Calculated properties

[r2SCAN] ScPdSn in P-62m: energy above hull = 0.0 meV/atom, cohesive energy = 4.67 eV/atom, states at Fermi level = 0.28 per eV per atom, unenhanced Sommerfeld coefficient = 2.01 mJ/(mol K²), density = 7.69 g/cm³, formation energy with spin-orbit coupling = -0.874 eV/atom
[PBEsol+DMFT] BaSrCuO2Se in I4/mmm: electronic heat capacity coefficient γ = 4.926 mJ/(mol K²)
[r2SCAN, quasi-harmonic to first order, at constant pressure, with the electrons' part, if any] Mg5Ni3O8 in I4/mmm: heat capacity at constant pressure at 300 K by r2SCAN = 312 J/(mol K)
[r2SCAN] Ho6Ni2Ga in Immm: energy above hull = 2 meV/atom, states at Fermi level = 0.80 per eV per atom, unenhanced Sommerfeld coefficient = 17.01 mJ/(mol K²), density = 9.14 g/cm³
[r2SCAN+rVV10] AgCu2I4 in P-42m: energy above hull = 17 meV/atom, cohesive energy = 2.67 eV/atom, states at Fermi level = 0.74 per eV per atom, unenhanced Sommerfeld coefficient = 12.25 mJ/(mol K²), density = 5.62 g/cm³, formation energy with spin-orbit coupling = -0.200 eV/atom
[r2SCAN] In4GeS4 in Pa-3: isochoric heat capacity (50 K) = 72.0 J/(mol K), isochoric heat capacity (100 K) = 134.1 J/(mol K), isochoric heat capacity (200 K) = 190.8 J/(mol K), isochoric heat capacity (298 K) = 207.9 J/(mol K), isochoric heat capacity (600 K) = 220.5 J/(mol K), isochoric heat capacity (1000 K) = 223.2 J/(mol K)
[PBEsol+DMFT] Co3Ni in P63/mmc, (0001) surface, 7.9 Å film: electronic heat capacity coefficient γ = 115.92 mJ/(mol K²)
[PBEsol+DMFT] Rh2ZnMg in P4/mmm: electronic heat capacity coefficient γ = 4.980 mJ/(mol K²)